Calculated properties

Crystal; Case; Theory; Association energy for (P_C–P_Si)^2+ formed from P_C^+ + P_Si^+ (> 0 is attractive) [eV]
4H-carborundum; substitutional phosphorus impurity at the carbon site complexed with a substitutional phosphorus impurity at the silicon site; r2SCAN meta-GGA; -0.38